First-principles data

EuAl2Se4 in Cccm by r2SCAN+rVV10 -> unit-cell volume 725.5 Å³, number of atoms in the cell 28
LaAgZn in P-6m2 by PET-OMat-S (machine-learned potential) -> unit-cell volume 71.70 Å³, number of atoms in the cell 3
L12 PdFe3 in Pm-3m by PBE -> unit-cell volume (4 atoms) 51.90 Å³
AgCuInGaTe4 in I-4 by HSE06+D3 -> unit-cell volume (Z = 2) 465.4 Å³, volume per atom 29.09 Å³